Simulation summary

Crystal; Space group; Functional; Result
K₃Bi₂PuSe₆; C2/m, monoclinic; r²SCAN+rVV10; "Bader partial charge averaged over K sites 0.80 e; Bader partial charge averaged over Bi sites 1.20 e; Bader partial charge averaged over Pu sites 1.74 e; Bader partial charge averaged over Se sites -1.09 e"
CuAg4Ga2; Cmmm; r²SCAN; "Bader partial charge averaged over Cu sites -0.10 e; Bader partial charge averaged over Ag sites -0.10 e; Bader partial charge averaged over Ga sites 0.26 e"